Computed values

[PBEsol+DMFT] Pt5Ni4 (I4/mmm): electronic specific-heat coefficient γ = 79.389 mJ/(mol K²)
[PBEsol+DMFT] VW3Se6Te2 (P-6m2): electronic specific-heat coefficient γ = 27.60 mJ/(mol K²)
[PBEsol+DMFT] Ti3Ag3Au (Cmcm), Cmcm-ordered, unlike-pair fraction 44%: electronic specific-heat coefficient γ = 23.800 mJ/(mol K²)
[PBEsol+DMFT] Ni3In2Sn (P6/mmm): electronic specific-heat coefficient γ = 11.334 mJ/(mol K²)
[PBEsol+DMFT] Ir3Rh (Pm-3m): electronic specific-heat coefficient γ = 9.404 mJ/(mol K²)
[PBEsol+DMFT] VP4 (C2/c), (100) in-plane biaxial strain of +1.5%, no out-of-plane cell relaxation: electronic specific-heat coefficient γ = 10.395 mJ/(mol K²)
[PBEsol+DMFT] CaCo2As2 (I4/mmm), on the lattice of YCo2As2: electronic specific-heat coefficient γ = 28.200 mJ/(mol K²)
[PBEsol+DMFT] V3Pt5 (P2/m), at the lattice parameters of Mn3Pt5: electronic specific-heat coefficient γ = 35.000 mJ/(mol K²)
[PBEsol+DMFT] TaTiCo (Ima2): electronic specific-heat coefficient γ = 8.715 mJ/(mol K²)
[PBEsol+DMFT] TiMoSi (Pnma), (001) face, 16.1 Å slab: electronic specific-heat coefficient γ = 5.805 mJ/(mol K²)
[PBEsol+DMFT] IrCo4Pt (P-3m1): electronic specific-heat coefficient γ = 86.22 mJ/(mol K²)
[PBEsol+DMFT] VSe (Pnma): electronic specific-heat coefficient γ = 3.694 mJ/(mol K²)
[PBEsol+DMFT] NbPtS3Se (Pm): electronic specific-heat coefficient γ = 7.674 mJ/(mol K²)
[PBEsol+DMFT] TcPdO4 (P21/c), ε_biax = +1.5% in the (001) plane: electronic specific-heat coefficient γ = 14.880 mJ/(mol K²)
[PBEsol+DMFT] MgTi2O4 (Fd-3m), -1.2% uniaxial strain along [111]: electronic specific-heat coefficient γ = 23.170 mJ/(mol K²)
[PBEsol+DMFT] FeCo7 (Fm-3m), ε_biax = -1% in the (001) plane: electronic specific-heat coefficient γ = 96.00 mJ/(mol K²)